Calculated properties

According to r2SCAN+SOC, holes in Ba2SrF6 [Immm] (remark: The holes are so heavy that they may hop rather than move in bands, which the calculation assumes) has a maximum power factor per unit relaxation time (PF/τ) at 300 K of 11 ×10¹⁰ W/(m K² s), a maximum power factor per unit relaxation time (PF/τ) at 600 K of 10 ×10¹⁰ W/(m K² s) and a maximum power factor per unit relaxation time (PF/τ) at 900 K of 9.4 ×10¹⁰ W/(m K² s).
According to r2SCAN+SOC, conduction electrons in lead palladium oxide [Imma] (remark: The undoped crystal's own electrons and holes change the coefficient by 10 μV/K or more up to 10²⁰ per cm³ at 300 K, up to 10²⁰ at 600 K and up to 10²⁰ at 900 K, and the second set's often at heavier doping and lower temperature too. Those values, of which some even have their sign reversed, hang on the overlap, and on giving electrons and holes the same relaxation time. r2SCAN can close a real gap. HSE06 gives these bands a gap of 0.94 eV) has a largest ratio of power factor to scattering time at 300 K with a thermopower of at least 100 μV/K in magnitude of 7.4 ×10¹⁰ W/(m K² s).
According to r2SCAN+SOC, conduction electrons in α-BIBO has a maximum power factor per unit relaxation time (PF/τ) at 300 K of 4.1 ×10¹⁰ W/(m K² s), a maximum power factor per unit relaxation time (PF/τ) at 600 K of 10 ×10¹⁰ W/(m K² s) and a maximum power factor per unit relaxation time (PF/τ) at 900 K of 15 ×10¹⁰ W/(m K² s).
At the HSE06+SOC level, conduction electrons in Ba3O9Sc4 [R-3] shows a maximum power factor per unit relaxation time (PF/τ) at 300 K of 17 ×10¹⁰ W/(m K² s), a maximum power factor per unit relaxation time (PF/τ) at 600 K of 24 ×10¹⁰ W/(m K² s) and a maximum power factor per unit relaxation time (PF/τ) at 900 K of 26 ×10¹⁰ W/(m K² s).
According to HSE06+SOC, conduction electrons in Ca3Sb4Sr2 [P21/c] has a maximum power factor per unit relaxation time (PF/τ) at 300 K of 46 ×10¹⁰ W/(m K² s), a maximum power factor per unit relaxation time (PF/τ) at 600 K of 66 ×10¹⁰ W/(m K² s) and a maximum power factor per unit relaxation time (PF/τ) at 900 K of 75 ×10¹⁰ W/(m K² s).
At the r2SCAN+SOC level, electrons in K5CuSb2 [R-3m] shows a largest ratio of power factor to scattering time at 300 K with a thermopower of at least 100 μV/K in magnitude of 2.1 ×10¹⁰ W/(m K² s).
According to HSE06+SOC, conduction electrons in GeHg2P4Si [I-4] has a maximum power factor per unit relaxation time (PF/τ) at 300 K of 5.0 ×10¹⁰ W/(m K² s), a maximum power factor per unit relaxation time (PF/τ) at 600 K of 23 ×10¹⁰ W/(m K² s) and a maximum power factor per unit relaxation time (PF/τ) at 900 K of 51 ×10¹⁰ W/(m K² s).
According to HSE06+SOC, conduction electrons in petedunnite (CaO6Si2Zn) has a maximum power factor per unit relaxation time (PF/τ) at 300 K of 2.7 ×10¹⁰ W/(m K² s), a maximum power factor per unit relaxation time (PF/τ) at 600 K of 7.5 ×10¹⁰ W/(m K² s) and a maximum power factor per unit relaxation time (PF/τ) at 900 K of 13 ×10¹⁰ W/(m K² s).
At the r2SCAN+SOC level, holes in the valence band of BaHfN2 [P4/nmm] shows a maximum power factor per unit relaxation time (PF/τ) at 300 K of 22 ×10¹⁰ W/(m K² s), a maximum power factor per unit relaxation time (PF/τ) at 600 K of 61 ×10¹⁰ W/(m K² s) and a maximum power factor per unit relaxation time (PF/τ) at 900 K of 95 ×10¹⁰ W/(m K² s).
According to r2SCAN+SOC, electrons in Y2TiSnO7 [Imma] has a maximum power factor per unit relaxation time (PF/τ) at 300 K of 4.9 ×10¹⁰ W/(m K² s), a maximum power factor per unit relaxation time (PF/τ) at 600 K of 12 ×10¹⁰ W/(m K² s) and a maximum power factor per unit relaxation time (PF/τ) at 900 K of 16 ×10¹⁰ W/(m K² s).
At the r2SCAN+SOC level, holes in the valence band of AsCa3Cl3 [Pm-3m] shows a maximum power factor per unit relaxation time (PF/τ) at 300 K of 5.3 ×10¹⁰ W/(m K² s), a maximum power factor per unit relaxation time (PF/τ) at 600 K of 19 ×10¹⁰ W/(m K² s) and a maximum power factor per unit relaxation time (PF/τ) at 900 K of 38 ×10¹⁰ W/(m K² s).
At the r2SCAN+SOC level, conduction electrons in Ag2F8Sr [I422] shows a maximum power factor per unit relaxation time (PF/τ) at 300 K of 10 ×10¹⁰ W/(m K² s), a maximum power factor per unit relaxation time (PF/τ) at 600 K of 11 ×10¹⁰ W/(m K² s) and a maximum power factor per unit relaxation time (PF/τ) at 900 K of 9.0 ×10¹⁰ W/(m K² s).
At the HSE06+SOC level, holes in Zr3Pd4Bi4 [I-42m] shows a maximum power factor per unit relaxation time (PF/τ) at 300 K of 13 ×10¹⁰ W/(m K² s), a maximum power factor per unit relaxation time (PF/τ) at 600 K of 33 ×10¹⁰ W/(m K² s) and a maximum power factor per unit relaxation time (PF/τ) at 900 K of 44 ×10¹⁰ W/(m K² s).
At the HSE06+SOC level, holes in the valence band of rock-salt sodium fluoride [Fm-3m] (remark: The holes are so heavy that they may hop rather than move in bands, which the calculation assumes) shows a maximum power factor per unit relaxation time (PF/τ) at 300 K of 17 ×10¹⁰ W/(m K² s), a maximum power factor per unit relaxation time (PF/τ) at 600 K of 36 ×10¹⁰ W/(m K² s) and a maximum power factor per unit relaxation time (PF/τ) at 900 K of 45 ×10¹⁰ W/(m K² s).
According to HSE06+SOC, holes in the valence band of Al4MgO7 [C2/c] has a maximum power factor per unit relaxation time (PF/τ) at 300 K of 6.0 ×10¹⁰ W/(m K² s), a maximum power factor per unit relaxation time (PF/τ) at 600 K of 11 ×10¹⁰ W/(m K² s) and a maximum power factor per unit relaxation time (PF/τ) at 900 K of 13 ×10¹⁰ W/(m K² s).
According to r2SCAN+SOC, holes in the valence band of HgSe4Zn3 [Pmn21] has a largest ratio of power factor to scattering time at 600 K with a thermopower of at least 100 μV/K in magnitude of 17 ×10¹⁰ W/(m K² s).